We ran PBEsol+DMFT on Ti2GaN in R-3m and found that its Sommerfeld coefficient is 5.052 mJ/(mol K²).

We ran PBEsol+DMFT on RuPt2AgCu4 in R-3m (+1% biaxial strain in the (11-20) plane) and found that its Sommerfeld coefficient is 31.176 mJ/(mol K²).

We ran PBEsol+DMFT on rhombohedral Mn₂Fe₂Ni₃ in R3m, #160 (5 GPa) and found that its Sommerfeld coefficient is 65.464 mJ/(mol K²).

We ran PBEsol+DMFT on orthorhombic W₃VC₄ in Pmm2, #25 and found that its Sommerfeld coefficient is 8.536 mJ/(mol K²).

We ran PBEsol+DMFT on tetragonal VPt₂ in I4/mmm, #139 and found that its Sommerfeld coefficient is 8.184 mJ/(mol K²).

When a thin (010)-oriented layer of TiPt₂ (slab thickness of about 8 Å) is calculated with PBEsol+DMFT, the Sommerfeld coefficient is 11.205 mJ/(mol K²).

When TiSe2 in I41/amd is calculated with PBEsol+DMFT, the Sommerfeld coefficient is 1.515 mJ/(mol K²).

When hexagonal Sc₃RuGa₂Zn₃ in P6̄2m, #189 is calculated with PBEsol+DMFT, the Sommerfeld coefficient is 20.457 mJ/(mol K²).

When cubic ZrNi₄Sn in F4̄3m, #216 is calculated with PBEsol+DMFT, the Sommerfeld coefficient is 21.786 mJ/(mol K²).

We ran PBEsol+DMFT on FeCo4Ni in P3m1 and found that its Sommerfeld coefficient is 87.96 mJ/(mol K²).

We ran PBEsol+DMFT on tetragonal Pd₄Ag₃ in I4/mmm, #139 and found that its Sommerfeld coefficient is 8.232 mJ/(mol K²).

When TiNb3Co8Al4 in Pm-3m is calculated with PBEsol+DMFT, the Sommerfeld coefficient is 100.43 mJ/(mol K²).

We ran PBEsol+DMFT on hexagonal Ti₃Ir₂Ga₃ in P6̄2m, #189 and found that its Sommerfeld coefficient is 6.480 mJ/(mol K²).

We ran PBEsol+DMFT on triclinic C₁₀H₈Br₂F₂Sb₂Pd in P1̄, #2 and found that its Sommerfeld coefficient is 16.15 mJ/(mol K²).

When tetragonal Ir₄Ni₅ in I4/mmm, #139 is calculated with PBEsol+DMFT, the Sommerfeld coefficient is 47.007 mJ/(mol K²).

We ran PBEsol+DMFT on tetragonal LaRu₂Ge₂ in I4/mmm, #139 and found that its Sommerfeld coefficient is 5.445 mJ/(mol K²).